Simulation summary

Q: What does DFT (r2SCAN) give for the (11-20) surface of Co5 Ge1 Mn6 (P3m1, trigonal)?
A: The work function is 4.41 eV.

Task: estimate the DFT (r2SCAN) result for the (110) surface of MAB phase manganese aluminum boride (Cmmm, orthorhombic) (terminated by Mn over B).
Answer: work function 4.57 eV